First-principles data

Calculations on zinc-blende InP [F-43m] (-0.75% uniaxial strain along [001]) with GFN1-xTB (tight binding) yield an E_strained − E_unstrained of 0.219 meV atom⁻¹ and a uniaxial stress (+ tensile, − compressive) of -0.364 GPa.
Calculations on GeO8TiZr2 [Cm, #8] (+1% (100) biaxial strain) with PET-OMAD-S (machine-learned potential) yield an E_strained − E_unstrained of 1.659 meV atom⁻¹ and a ⟨σ∥⟩ (tension positive) of 2.022 GPa.